Simulation summary

MACE-MPA-0 (machine-learned potential) gives Hf2N2O (C2/m, #12) a conventional cell volume of 358.7 Å³ and a number of formula units Z of 6.

r2SCAN+D4 gives orthorhombic bismuth selenide a conventional cell volume of 575.2 Å³ and a number of formula units Z of 4.

r2SCAN predicts that Ba6Mg7 (R-3m, #166) has a conventional cell volume (hexagonal axes) of 1519 Å³ and a number of formula units Z of 3.

PET-MAD-S 1.6 (machine-learned potential) gives Al5P2As2Sb (Imm2) a conventional cell volume of 462.5 Å³ and a number of formula units Z of 2.

LDA predicts that NaH (Fm-3m) has a conventional cell volume of 103.7 Å³ and a number of atoms in the cell of 8.

r2SCAN predicts that Al2B (P21/c) has a conventional cell volume (Z = 20) of 797.4 Å³ and a volume per atom of 13.29 Å³.

PBE+D3(BJ) predicts that HfSnS4 (C2/m, #12) has a conventional cell volume of 267.4 Å³, a number of atoms in the cell of 12 and a volume per atom of 22.28 Å³.

LAK predicts that Zr2AlIn (Pmmm, #47) has a conventional cell volume of 86.03 Å³ and a number of formula units Z of 1.

vdW-DF3-opt2 gives orthorhombic arsenic pentoxide a conventional cell volume (Z = 4) of 347.2 Å³.

PET-MAD-S 1.6 (machine-learned potential) gives 2H-gallium phosphide a conventional cell volume (Z = 2) of 80.96 Å³.

PET-OMAD-S (machine-learned potential) gives Au2In4Sb (I4mm, #107) a conventional cell volume of 317.8 Å³, a number of formula units Z of 2 and a volume per atom of 22.70 Å³.

PET-OMat-S+D3(BJ) (machine-learned potential) gives Cs4BeAs2 (R-3m, #166) a conventional cell volume (hexagonal axes) of 885.1 Å³ and a number of atoms in the cell of 21.

optB88-vdW gives BaCu2As2 (I4/mmm, #139) a conventional cell volume (10 atoms) of 210.6 Å³.

r2SCAN+U gives CaFeSi2O6 hedenbergite a conventional cell volume (Z = 4) of 452.4 Å³.

SevenNet-0 (machine-learned potential) predicts that Sr2TiSnO6 (Fm-3m) has a conventional cell volume (40 atoms) of 523.1 Å³.

PET-MAD-S 1.6+D3(BJ) (machine-learned potential) predicts that Cs2MgH4 (I4/mmm, #139) has a conventional cell volume of 262.4 Å³, a number of formula units Z of 2 and a volume per atom of 18.74 Å³.